With r²SCAN, we obtain for InAl3Sb4 [P-43m] a Frohlich coupling (hole) of 0.15 and a Frohlich coupling (electron) of 0.12.